| compound | space group | functional | result |
|---|---|---|---|
| Sn$_2$Li$_2$Na | I4/mmm, tetragonal | DFT (r2SCAN) | unit cell volume (10 atoms) 214.5 Å³ |
| Ir$_{11}$Ni$_4$Nb$_3$Ti$_2$ | P4/mmm, tetragonal | DFT (r2SCAN) | conventional cell volume (Z = 1) 279.0 Å³; volume per atom 13.95 Å³ |